Calculated properties

Task: estimate the r2SCAN+rVV10 result for Rb₂LaPuTe₄ in No. 10.
Answer: total magnetization 5.00 μB per formula unit